Simulation summary

HSE run on Dy2O3 (R-3m) (remark: 4f levels left out) finished: calculated least direct gap = 4.91 eV [experimental value: Dy2O3 (Ia-3): band gap = 4.9 eV]
HSE06+SOC run on Ag2MgSnS4 (P-42m), valence-band holes finished: Seebeck coefficient at 300 K (doping 1e+18 per cm³) = 587 μV/K, Seebeck coefficient at 300 K (doping 1e+19 per cm³) = 390 μV/K, Seebeck coefficient at 300 K (doping 1e+20 per cm³) = 203 μV/K, Seebeck coefficient at 300 K (doping 1e+21 per cm³) = 82 μV/K
HSE06+SOC run on Bi2MgTe4 (R-3m), valence-band holes finished: Seebeck coefficient at 900 K (doping 1e+18 per cm³) = -73 μV/K, Seebeck coefficient at 900 K (doping 1e+20 per cm³) = 183 μV/K, Seebeck coefficient at 900 K (doping 1e+21 per cm³) = 122 μV/K
r2SCAN+rVV10 run on Mn3Cr2Te8 (P-3m1) finished: mean Bader basin volume (Mn) = 12.7 Å³, mean Bader basin volume (Cr) = 12.2 Å³, mean Bader basin volume (Te) = 34.6 Å³
r²SCAN run on TaPd2Au2 (C2/m) finished: states at the Fermi level = 0.31 per eV per atom
r²SCAN run on Ba3MgSn3 (C2/m) finished: elastic constant (C44) = 28.7 GPa, elastic constant (C55) = 17.8 GPa, elastic constant (C66) = 19.7 GPa, elastic constant (C15) = -2.2 GPa, elastic constant (C25) = 0.8 GPa, elastic constant (C35) = -0.9 GPa
r²SCAN run on Ga5P3Se3 (Pmm2), at 600 K finished: median free path (heat carriers) = 51 nm, median speed (heat carriers) = 2.3 km/s, median lifetime (heat carriers) = 21 ps
HSE06+SOC run on cubic BaZrO3, valence-band holes finished: Seebeck coefficient at 600 K (doping 1e+18 per cm³) = 811 μV/K, Seebeck coefficient at 600 K (doping 1e+19 per cm³) = 613 μV/K, Seebeck coefficient at 600 K (doping 1e+20 per cm³) = 415 μV/K, Seebeck coefficient at 600 K (doping 1e+21 per cm³) = 219 μV/K
r2SCAN+rVV10 run on KAg5Cl8 (P-1) finished: energy above hull = 39 meV/atom, cohesive energy = 2.81 eV/atom, density = 4.38 g/cm³
r2SCAN+rVV10 run on BaSrPtAl (R3m) finished: resistivity times mean free path along worst axis = 58.9 ×10⁻¹⁶ Ω m², spin polarisation of current = -34 %
HSE06+SOC run on Ba2SrTeO6 (R-3), valence-band holes finished: highest power factor over relaxation time (300 K) = 25 ×10¹⁰ W/(m K² s), highest power factor over relaxation time (600 K) = 32 ×10¹⁰ W/(m K² s), highest power factor over relaxation time (900 K) = 35 ×10¹⁰ W/(m K² s)
r²SCAN run on K2Pa(PO4)2 (P-3) finished: electron density of states mass = 11 m_e, effective density of conduction states at 300 K = 9.1e+20 per cm³, distance to the next conduction band of its spin = 0.00 eV, distance to the conduction bottom of the other spin = 0.19 eV, hole density of states mass = 22 m_e, effective density of valence states at 300 K = 2.6e+21 per cm³
r2SCAN+rVV10 run on TeSe2 (C2) finished: electron density of states mass = 0.25 m_e, effective density of conduction states at 300 K = 3.2e+18 per cm³, distance to the next conduction band = 1.56 eV, hole mass = 0.31 m_e, hole density of states mass = 1.9 m_e, effective density of valence states at 300 K = 6.6e+19 per cm³
r²SCAN run on Cu2InAlSe4(101) surface (I-4), Cu-terminated, with Se and Cu beneath and, on the other side, Se-terminated, with Al beneath finished: mean surface energy = 0.46 J/m², mean tensile surface stress averaged over directions = 0.1 N/m
r²SCAN run on SrPdPt2O6 (Cmmm), at 600 K finished: cubic forces at classical thermal displacements percent of harmonic = 19, four phonon percent of heat carrying phonons scattering = 13, tunnelling percent of conductivity = 1
r2SCAN shifted to the HSE06 gap run on BaCr10S16 (P-1) finished: refractive index at long wavelengths = 2.92, electronic permittivity = 8.51, refractive index at 589 nm = 3.48, birefringence at long wavelengths = 0.135, birefringence at 589 nm = 0.286, onset of direct absorption at 1 per μm = 2.20 eV